DFT results

With r2SCAN+rVV10, we obtain for HfZrSe$_{4}$ (#10) a conventional cell volume (6 atoms) of 152.5 Å³.
With GFN1-xTB (tight binding), we obtain for Bi2Se (P-3m1) (remark: doubtful: it relaxed to a cell whose proportions differ from the given one's by over 8%) a conventional cell volume (12 atoms) of 341.5 Å³.
With DFT (r2SCAN), we obtain for Hf$_{2}$In$_{4}$Ga (#127) a conventional cell volume of 311.1 Å³ and a number of formula units Z of 2.
With DFT (r2SCAN), we obtain for MgCd2S3 (Cmc21) a conventional cell volume of 586.3 Å³ and a number of formula units Z of 4.
With DFT (r2SCAN), we obtain for lanthanum fluoride (#194) a conventional cell volume (Z = 2) of 110.0 Å³.
Calculations on Sr$_{2}$SnS$_{3}$ (#15) with DFT (r2SCAN) yield a conventional cell volume of 643.7 Å³, a number of atoms in the cell of 24 and a volume per atom of 26.82 Å³.
With DFT-PBEsol, we obtain for Fe5Pt2Pd2Ni (P4mm) a conventional cell volume of 128.4 Å³ and a number of formula units Z of 1.
With MACE-MPA-0 (machine-learned potential), we obtain for In$_{2}$GaAlO$_{6}$ (#146) a conventional cell volume (hexagonal axes) of 334.8 Å³ and a number of formula units Z of 3.